Calculated properties

Al1 Be1 C2 Sc1 in P3m1
functional: r2SCAN meta-GGA
cell volume: 51.70 Å³
number of atoms in the cell: 5

Mg1 S2 Se2 Zn3 in Fmm2
functional: DFT (PBEsol)
cell volume V: 691.0 Å³
number of formula units Z: 4

NiFe in P-6m2
functional: DFT (PBE)
volume of the unit cell: 22.55 Å³
number of formula units Z: 1
volume per atom: 11.27 Å³

Cd1 Si6 Ti5 Y3 in P31m
functional: DFT (PBEsol)
volume of the unit cell (Z = 1): 306.9 Å³

Th6MgZnC2 in Fm-3m
functional: r2SCAN meta-GGA
volume of the conventional unit cell: 1050 Å³
number of formula units Z: 4
volume per atom: 26.26 Å³

Cr2 Si1 V1 in P42/mmc
functional: r2SCAN meta-GGA
unit cell volume: 93.44 Å³
number of formula units Z: 2

P1 V1 in I41md
functional: r2SCAN+rVV10
cell volume V: 105.0 Å³
number of atoms in the cell: 8

Ru1 Sn1 in Pm-3m
functional: r2SCAN meta-GGA
cell volume V: 32.97 Å³
number of formula units Z: 1

PtCuS2 in Pmna
functional: r2SCAN meta-GGA
cell volume V (8 atoms): 146.2 Å³
volume per atom: 18.27 Å³

rutile TiO2
functional: r2SCAN meta-GGA
unit-cell volume: 62.40 Å³
number of formula units Z: 2
volume per atom: 10.40 Å³

Hg1 S1 Se2 Zn2 in P3m1
functional: r2SCAN+D3(BJ)+SOC
volume of the conventional unit cell (Z = 1): 139.3 Å³

Bi1 Br6 Cs1 Sr1 in P-31c
functional: HSE06 hybrid DFT
volume of the unit cell: 826.7 Å³
number of formula units Z: 2
volume per atom: 45.93 Å³

F2 Ge1 in P212121
functional: BEEF-vdW
remark: doubtful: it relaxed to a cell whose proportions differ from the given one's by over 8%
unit cell volume (Z = 4): 225.8 Å³

Ag1 H4 Mo1 N1 Se4 in I-4
functional: vdW-DF-C09
unit cell volume (Z = 2): 380.7 Å³

La4 Mg3 Zn1 in P4/mmm
functional: r2SCAN meta-GGA
volume of the unit cell: 241.0 Å³
number of formula units Z: 1

Cr1 La1 O6 Os1 in P-31c
functional: r2SCAN+rVV10
volume of the conventional unit cell: 232.9 Å³
number of atoms in the cell: 18